r²SCAN shifted to the HSE06 gap run on Mg₂ZnCrN₄ (No. 121) finished: n_∞ = 2.57, electronic contribution to the dielectric constant = 6.59, real refractive index (589 nm) = 2.82, optical birefringence (λ → ∞) = 0.206, birefringence Δn at 589 nm = 0.312, photon energy at which the direct absorption coefficient reaches 1 μm⁻¹ = 2.83 eV
r²SCAN shifted to the HSE06 gap run on Cs₂BeO₂ (No. 14) finished: n_∞ = 1.73, electronic contribution to the dielectric constant = 3.01, real refractive index (589 nm) = 1.76, optical birefringence (λ → ∞) = 0.057, birefringence Δn at 589 nm = 0.068, ν_d = 34
r²SCAN+rVV10 shifted to the HSE06 gap run on HfTeSe₄ (No. 12) finished: n_∞ = 3.85, electronic contribution to the dielectric constant = 14.8, real refractive index (589 nm) = 4.97, optical birefringence (λ → ∞) = 1.014, birefringence Δn at 589 nm = 1.784, photon energy at which the direct absorption coefficient reaches 1 μm⁻¹ = 1.23 eV
r²SCAN+U shifted to the HSE06 gap run on KMn(PO₄)₂ (No. 2) finished: n_∞ = 2.56, electronic contribution to the dielectric constant = 6.57, optical birefringence (λ → ∞) = 1.381, birefringence Δn at 589 nm = 1.530, photon energy at which the direct absorption coefficient reaches 1 μm⁻¹ = 1.09 eV, calculated absorption onset relative to the band gap = 0.06 eV